Calculated properties

Within r²SCAN, orthorhombic Ca₃Fe₈Ge₂As₆ in Amm2, #38 is found to have a volume of the unit cell of 701.5 Å³, a number of atoms in the cell of 38 and a volume per atom of 18.46 Å³.